Task: estimate the r2SCAN+rVV10 result for monoclinic In<sub>4</sub>(P<sub>2</sub>S<sub>6</sub>)<sub>3</sub> (space group P2<sub>1</sub>/c).
Answer: bulk over shear modulus 1.62, longitudinal sound speed 3.99 km/s, transverse sound speed 2.32 km/s, mean sound speed 2.58 km/s, Debye temperature 272 K and minimum lattice thermal conductivity 0.60 W/(m K)

Task: estimate the PET-OMat-S (machine-learned potential) result for tetragonal Cs<sub>3</sub>RbN<sub>6</sub>Br<sub>2</sub> (space group P4).
Answer: shear modulus (Hill average) 7.52 GPa, Young's modulus (Hill average) 19.19 GPa, elastic constant C11 28.14 GPa, elastic constant C12 17.14 GPa, elastic constant C13 1.77 GPa and elastic constant C33 32.30 GPa

Task: estimate the r2SCAN with spin–orbit coupling result for monoclinic Ba<sub>2</sub>AcSbO<sub>6</sub> (space group C2/m).
Answer: valence spin splitting 0.00 meV, valence spin splitting coefficient α 0.00 eV Å, conduction spin splitting 0.00 meV and conduction spin splitting coefficient α 0.00 eV Å

Task: estimate the r2SCAN result for hexagonal ScZrN (space group P-6m2) (-0.75% biaxial strain in the (11-20) plane).
Answer: lowest optical phonon at the zone centre (negative if imaginary) 46.58 cm⁻¹

Q: What does r2SCAN give for monoclinic Cu<sub>8</sub>Al<sub>2</sub>Si (space group C2/m)?
A: The net moment is 0.0 μB/atom.

Task: estimate the r2SCAN result for orthorhombic Li<sub>6</sub>TiSi (space group Pmmn).
Answer: density 1.26 g/cm³, energy above competing phases 40 meV/atom, cohesive energy 2.53 eV/atom and states at Fermi level 0.41 per eV per atom

Q: What does r2SCAN give for Sc2VAl3 (space group R-3m)?
A: The bulk modulus is 95 GPa.

Q: What does HSE06 give for tetragonal VNi<sub>2</sub>Zn (space group P4/mmm)?
A: The energy of formation is -0.2 eV/atom.